Compound, Symmetry, Theory, Remark, Result
Cs2TeO4, I4/mmm, r2SCAN, -, cell volume (Z = 2) 255.5 Å³; volume per atom 18.25 Å³
orthorhombic Ni2PdIn3 intermetallic, "Cmmm, no. 65", PET-OMat-S (machine-learned potential), -, unit-cell volume (Z = 2) 224.7 Å³
tetragonal Li3SbTe4, "I-42m, no. 121", PET-OMAD-S (machine-learned potential), -, unit cell volume 499.4 Å³; number of atoms in the cell 16
SnGeS2Se2, P2/m, r²SCAN+rVV10, -, unit cell volume (6 atoms) 139.5 Å³
orthorhombic TaRu2 intermetallic, "Cmmm, no. 65", HSE06, -, unit cell volume 177.6 Å³; number of formula units Z 4
tetragonal Ti8Fe6IrRh intermetallic, "I4/mmm, no. 139", PBEsol, -, volume of the unit cell (Z = 2) 414.7 Å³
anatase TiO2, I41/amd, r²SCAN+rVV10, -, conventional cell volume (12 atoms) 135.8 Å³
tetragonal indium gallium nitride (InGaN2), "P4/mmm, no. 123", SevenNet-l3i5 (machine-learned potential), -, cell volume V 46.60 Å³; number of formula units Z 1
MgZn4S4Se, R3m, PBEsol+D3, -, unit cell volume (hexagonal axes) 610.4 Å³; number of formula units Z 3
hexagonal Ti2Rh2GaAl intermetallic, "P-6m2, no. 187", HSE06, -, cell volume 86.86 Å³; number of formula units Z 1; volume per atom 14.48 Å³
rhombohedral Ga3PO7, "R3m, no. 160", MACE-MPA-0 (machine-learned potential), -, cell volume V (hexagonal axes) 378.0 Å³; number of formula units Z 3
cubic magnesium mercury selenide (MgHg3Se4), "P-43m, no. 215", r2SCAN, -, unit cell volume 230.1 Å³; number of formula units Z 1
hexagonal Hf3Rh2NiGa3 intermetallic, "P-62m, no. 189", PET-OMat-S (machine-learned potential), -, unit cell volume (9 atoms) 147.8 Å³
orthorhombic potassium aluminum phosphide (K3AlP2), "Ibam, no. 72", vdW-DF-cx, -, unit cell volume 685.8 Å³; number of formula units Z 4; volume per atom 28.57 Å³
tetragonal Pt4NiCu5 intermetallic, "P4/mmm, no. 123", EAM (force field), doubtful: it relaxed to a cell whose proportions differ from the given one's by over 8%, conventional cell volume (10 atoms) 124.8 Å³; volume per atom 12.48 Å³
Ba2ZnO3, C2/c, r²SCANh, -, volume of the conventional unit cell 831.8 Å³; number of formula units Z 8
hexagonal zirconium oxide (Zr3O), "P63/mmc, no. 194", r2SCAN, -, unit-cell volume (Z = 2) 144.6 Å³
orthorhombic Mo3Co3Pt2 intermetallic, "Pmm2, no. 25", EAM (force field), -, unit cell volume (8 atoms) 115.2 Å³; volume per atom 14.41 Å³
rhombohedral Sr2Mg2Sb2Te, "R-3m, no. 166", r²SCAN+rVV10, -, "unit cell volume (hexagonal axes, 21 atoms) 672.0 Å³"
orthorhombic Ru2Cu7 intermetallic, "Immm, no. 71", r2SCAN, -, unit-cell volume (Z = 2) 217.7 Å³
monoclinic lithium niobium oxide (LiNbO3), "C2/c, no. 15", WC, -, unit cell volume 483.1 Å³; number of atoms in the cell 40
hexagonal Cu2Zn4GeSi, "P-6m2, no. 187", SOGGA, -, unit cell volume 114.4 Å³; number of atoms in the cell 8
triclinic Mg4Hf2SiGeN8, "P1, no. 1", PBEsol, -, conventional cell volume 201.1 Å³; number of formula units Z 1
UCo6Ge6, P6/mmm, PBEsol, -, volume of the conventional unit cell (Z = 1) 170.7 Å³
RuO2, P42/mnm, vdW-DF2, -, volume of the conventional unit cell 68.37 Å³; number of formula units Z 2
AgAlCl4, I-4, r²SCAN+rVV10, -, unit cell volume (Z = 2) 318.5 Å³
tetragonal Fe2NiPt intermetallic, "P4/mmm, no. 123", r2SCAN, -, unit cell volume 50.76 Å³; number of formula units Z 1
tetragonal barium lanthanum gold oxide (BaLaAuO4), "I4mm, no. 107", PBEsol, -, unit cell volume (14 atoms) 220.2 Å³
rhombohedral lutetium scandium tungsten nitride (LuScW2N6), "R3, no. 146", r²SCAN+rVV10, -, "conventional cell volume (hexagonal axes, 30 atoms) 351.6 Å³"
tetragonal SrSnSSe, "P4/mmm, no. 123", HSE06, -, cell volume (4 atoms) 110.8 Å³
hexagonal Be, "P63/mmc, no. 194", PBEsol, -, volume of the conventional unit cell (2 atoms) 15.68 Å³; volume per atom 7.842 Å³
tetragonal Zr7TiCo2Ag6 intermetallic, "I4mm, no. 107", r2SCAN, doubtful, unit cell volume (32 atoms) 595.5 Å³